Computed values

Q: What does HSE06+D3 give for Ti₁₂Pb₇CaO₃₂ [No. 8]?
A: The net moment is 0.00 μB/atom.

Q: What does DFT (r2SCAN) give for Sn₂GaZn [No. 123]?
A: The width of hyperbolic range is 0.00 eV and the mean interband ε2 from 800 to 2500 nm is 62.

Q: What does DFT (r2SCAN) give for SrLi₂GeSe₄ [No. 121]?
A: The mean electron mass is 0.39 m_e.

Q: What does DFT (r2SCAN) give for Au₆Ba₂Si₃ [No. 189]?
A: The resistivity times mean free path along worst axis is 23.4 ×10⁻¹⁶ Ω m².

Q: What does MACE-MPA-0 (machine-learned potential) give for hemusite (MoSnCu₆S₈) (+3.6% shear strain between [110] and [001])?
A: The energy relative to the unstrained cell is 2.185 meV/atom and the shear stress is 0.966 GPa.

Q: What does r²SCAN+rVV10 give for Ba4BiAsCl2 [P2/m]?
A: The electron mass (along a) is 0.43 m_e, the electron mass (along b) is 0.49 m_e and the electron mass (normal to the ab plane) is 0.50 m_e.

Task: estimate the DFT-PBEsol result for In4AlP3Sb2 [Imm2] (at 8 GPa).
Answer: theoretical smallest direct gap 0.412 eV

Q: What does DFT (r2SCAN) give for CoY₂Ge₄ [No. 38]?
A: The mean Bader basin volume (Y) is 15.5 Å³, the mean Bader basin volume (Co) is 14.1 Å³ and the mean Bader basin volume (Ge) is 22.2 Å³.

Task: estimate the hybrid DFT (HSE06) result for an oxygen–zinc divacancy (VO–VZn) in ZnGaInO₄ [No. 10] (an ordered alloy) (remark: at or just beyond a band edge in HSE06).
Answer: transition level above valence band (0/-2) 3.18 eV and transition level below conduction band (0/-2) -0.19 eV

Q: What does HISS give for NiPdGeSi [No. 26]?
A: The theoretical band gap is 0.00 eV.

Q: What does r²SCAN+rVV10 with HSE06 band edges give for P63/mmc V2AlC(0001) on Fm-3m AgCl(111) (remark: this method failed a lab check: a barrier's change between two metals on one substrate)?
A: The electron barrier is 0.24 eV and the hole barrier is 2.12 eV.

Q: What does DFT (r2SCAN) give for CaAsPO₆ [No. 188]?
A: The density is 4.14 g/cm³, the energy above competing phases is 111 meV/atom and the cohesive energy is 5.04 eV/atom.

Q: What does HSE06 with spin–orbit coupling give for holes in the valence band of WZr₃N₆ [No. 36]?
A: The Seebeck coefficient at 900 K (doping 1e+18 per cm³) is 772 μV/K, the Seebeck coefficient at 900 K (doping 1e+19 per cm³) is 574 μV/K, the Seebeck coefficient at 900 K (doping 1e+20 per cm³) is 376 μV/K and the Seebeck coefficient at 900 K (doping 1e+21 per cm³) is 184 μV/K.

Q: What does HSE06 with spin–orbit coupling give for the InₓAl₁₋ₓAs (x = 0.625)–In₀.₅Ga₀.₅As₀.₆₂₅Sb₀.₃₇₅ heterointerface (substrate: InP(001))?
A: The electron barrier from the first layer into the second is -0.165 eV, the hole barrier from the first layer into the second is -0.605 eV, the theoretical first layer's gap is 1.149 eV and the theoretical second layer's gap is 0.378 eV.

Task: estimate the hybrid DFT (HSE06) result for Y₄SrBaO₈ [No. 26].
Answer: energy of formation -3.42 eV/atom

Task: estimate the DFT (r2SCAN) result for Au₁₀Pd₂Sr [No. 69].
Answer: colour CIELAB (L*) 79, colour CIELAB (a*) 1, colour CIELAB (b*) 6 and colour CIELAB (C*) 6